Computed values

- Rb3K3Hg3Te2Se [Imm2, No. 44]: DFT (r2SCAN) cell volume 870.7 Å³, number of atoms in the cell 24
- ZnIn2PbAs4 [I-42m, No. 121]: SG4 cell volume (Z = 2) 435.3 Å³
- KLaTcO4 [P4/nmm]: r2SCAN+rVV10 cell volume (14 atoms) 203.4 Å³, volume per atom 14.53 Å³
- Ca4Sn2TeSe5 [C2/m, No. 12]: DFT (r2SCAN) cell volume (24 atoms) 669.1 Å³
- InVSe2 [P-6m2, No. 187]: DFT (r2SCAN) cell volume (Z = 1) 90.40 Å³
- InGa4Al2P7 [R3m, No. 160]: DFT-PBEsol cell volume (hexagonal axes) 878.9 Å³, number of formula units Z 3
- ZrTa7C4 [P3m1, No. 156]: DFT (r2SCAN) cell volume 169.9 Å³, number of formula units Z 1, volume per atom 14.16 Å³
- YGaO3 [R-3c, No. 167]: SevenNet-l3i5 (machine-learned potential) cell volume (hexagonal axes) 341.7 Å³, number of atoms in the cell 30
- Fe2CoNi [P2/m, No. 10]: EAM (force field) cell volume (4 atoms) 45.72 Å³
- Zr2AlSi [Amm2, No. 38]: DFT (r2SCAN) cell volume 150.2 Å³, number of formula units Z 2
- TiNi4Pt [F-43m]: SevenNet-l3i5 (machine-learned potential) cell volume 289.5 Å³, number of formula units Z 4
- TlAgFe2Cl8 [R-3, No. 148]: r2SCAN+U+rVV10 cell volume (hexagonal axes) 917.6 Å³, number of formula units Z 3
- Mn2FeSi3 [Cmmm, No. 65]: DFT (r2SCAN) cell volume 162.2 Å³, number of atoms in the cell 12
- Ag3In2 [Fddd, No. 70]: SevenNet-0 (machine-learned potential) cell volume 825.7 Å³, number of atoms in the cell 40, volume per atom 20.64 Å³
- RaSiO3 [Pnma, No. 62]: DFT (r2SCAN) cell volume (Z = 4) 339.4 Å³, volume per atom 16.97 Å³
- LiBiO2 [P2_1/m, No. 11]: HSE06+D3 cell volume (8 atoms) 114.5 Å³
- CoRuAgCu [Pmm2]: HSE12s (remark: doubtful: it relaxed to a cell whose proportions differ from the given one's by over 8%) cell volume (4 atoms) 58.83 Å³, volume per atom 14.71 Å³
- La3In2Ga3O12 [Ia-3d]: hybrid DFT (HSE06) cell volume 2173 Å³, number of atoms in the cell 160
- Ag2WSe4 [I-42m, No. 121]: r2SCAN+rVV10 cell volume 372.4 Å³, number of atoms in the cell 14, volume per atom 26.60 Å³
- NbWV2O8 [Pmmm, No. 47]: DFT-PBE cell volume 132.9 Å³, number of formula units Z 1
- Ga3B2SbN3As3 [P31m, No. 157]: DFT (r2SCAN) cell volume (12 atoms) 179.0 Å³, volume per atom 14.91 Å³
- FrPdF3 [Pm-3m, No. 221]: DFT (r2SCAN) cell volume 85.85 Å³, number of formula units Z 1
- PbZn2HgSe2Te2 [Cm, No. 8]: hybrid DFT (HSE06) cell volume (Z = 2) 485.9 Å³, volume per atom 30.37 Å³
- K2LiCoCl6 [P-3m1, No. 164]: r2SCAN+U+rVV10 cell volume (10 atoms) 227.9 Å³